Computed values

Compound & Space group & Case & Method & Remark & Result \\
\hline
RbZn$_2$VMoO$_8$ & C2/c, monoclinic & - & r2SCAN & - & cell volume per atom 18.2 Å3/atom \\
MgNi$_2$P & Pnma, orthorhombic & - & r2SCAN & - & dν/dP of the highest-wavenumber mode 4.7 cm-1/GPa; mode Grüneisen parameter of the highest-frequency phonon 1.71; minimum Grüneisen coefficient of vibrational modes with wavenumbers of at least 50 cm-1 1.1; bulk modulus 146 GPa \\
LiMgHgF$_6$ & C2/c, monoclinic & - & r2SCAN & - & magnitude of m$_s$(Hg) with SOC 0.33 μ_B \\
FeP$_3$ & P$\bar{1}$, triclinic & - & r2SCAN + SOC & The undoped crystal's own electrons and holes change the coefficient by 10 μV/K or more up to 10¹⁸ per cm³ at 600 K and up to 10¹⁹ at 900 K, and the second set's often at heavier doping and lower temperature too. Those values, of which some even have their sign reversed, hang on the gap, and on giving electrons and holes the same relaxation time. r2SCAN usually makes a gap too narrow & intrinsic Seebeck coefficient at 600 K with DOS scattering -228 μV/K; intrinsic Seebeck coefficient at 900 K with DOS scattering -151 μV/K \\
orthorhombic InVO$_4$ & - & (011) slab, terminated by 2 O, with 2 O and V beneath, from the bulk band edges & r2SCAN & - & surface ionization potential 8.38 eV \\
FeRh2Cu & P4/mmm & - & r2SCAN & - & G 77.3 GPa; elastic modulus (E) 206 GPa; Poisson's ratio 0.34; density ρ 10.4 g cm⁻³; hydrostatic bulk modulus 209 GPa; elastic anisotropy index Aᵁ 1.9 \\
Au$_5$Ga$_2$Al$_2$ & P$\bar{1}$, triclinic & - & r2SCAN & - & EFG V$_{zz}$ (Ga) 6.68 ×10²¹ V/m²; η$_Q$(Ga) 0.26; Ga quadrupolar coupling constant C$_Q$ (absolute value) 27.6 MHz; frequency of the uppermost Ga NQR line 14.0 MHz; EFG V$_{zz}$ (Al) 2.23 ×10²¹ V/m²; η$_Q$(Al) 0.43 \\
junction between In$_{0.6875}$Al$_{0.3125}$As and InP on InP(001) & - & - & HSE06 + SOC & - & conduction band step from In$_{0.6875}$Al$_{0.3125}$As to InP 0.039 eV; valence band step from InP to In$_{0.6875}$Al$_{0.3125}$As 0.342 eV; theoretical energy gap of In$_{0.6875}$Al$_{0.3125}$As 1.003 eV; theoretical energy gap of InP 1.384 eV \\
Sr$_2$RhAu & Amm2, orthorhombic & - & r2SCAN & - & interband ε$_2$ at 0.5 eV 40; interband ε$_2$ at 0.75 eV 36; interband ε$_2$ at 1 eV 26; interband ε$_2$ at 1.25 eV 20; interband ε$_2$ at 1.5 eV 19; interband ε$_2$ at 2 eV 17 \\
ZnSb2O6 & P42/mnm & - & r2SCAN & - & rms displacement of Zn along c at 298 K 0.060 Å; rms displacement of Zn perpendicular to c at 298 K 0.080 Å; rms displacement of Sb along c at 298 K 0.047 Å; rms displacement of Sb perpendicular to c at 298 K 0.054 Å; rms displacement of O along c at 298 K 0.064 Å; rms displacement of O perpendicular to c at 298 K 0.078 Å \\
LaCuOS & P4/nmm, tetragonal & - & r2SCAN+U ΔSCF, scaled to measurement & - & estimated E$_{abs}$ (Ce³⁺, lowest 4f→5d) 2.80 eV \\
CuInPuS$_3$ & Cmcm, orthorhombic & - & r2SCAN & - & net spin moment 0.00 μ_B/atom \\
stannite Cu$_2$ZnGeSe$_4$ & I$\bar{4}$2m, tetragonal & (101) slab, terminated by half a layer of Zn, with Se beneath & r2SCAN & - & average surface formation energy 0.51 J/m²; mean tensile surface stress averaged over in-plane directions -0.3 N/m \\
junction between KTaO$_3$ and Ba$_{0.5}$Pb$_{0.5}$Zr$_{0.5}$Ge$_{0.5}$O$_3$ on Ba$_{0.5}$Pb$_{0.5}$Zr$_{0.5}$Ge$_{0.5}$O$_3$(001) & - & - & a dielectric-dependent hybrid + SOC & - & valence band step from Ba$_{0.5}$Pb$_{0.5}$Zr$_{0.5}$Ge$_{0.5}$O$_3$ to KTaO$_3$ -0.456 eV; theoretical energy gap of KTaO$_3$ 3.707 eV; theoretical energy gap of Ba$_{0.5}$Pb$_{0.5}$Zr$_{0.5}$Ge$_{0.5}$O$_3$ 4.435 eV \\
Li$_3$Ag$_4$AuSi$_4$P$_8$ & P2, monoclinic & - & r2SCAN & - & G 37 GPa; elastic modulus (E) 96 GPa \\
Rb2CaZnAs2 & Ibam & - & r2SCAN+rVV10 & - & EFG V$_{zz}$ (Rb) -4.02 ×10²¹ V/m²; η$_Q$(Rb) 0.41; Rb quadrupolar coupling constant C$_Q$ (absolute value) 13.0 MHz; frequency of the uppermost Rb NQR line 6.66 MHz; EFG V$_{zz}$ (Ca) 3.43 ×10²¹ V/m²; η$_Q$(Ca) 0.04 \\